Simulation summary

crystal	space group	method	EFG tensor eigenvalue V$_{zz}$ for Ba [×10²¹ V/m²]	η of the EFG at Ba	Ba NQCC (absolute value) [MHz]	highest-frequency Ba NQR line [MHz]	EFG tensor eigenvalue V$_{zz}$ for Mo [×10²¹ V/m²]	η of the EFG at Mo
BaUMoO6	C2/c	r2SCAN+U	-6.53	0.11	37.3	18.7	-9.92	0.07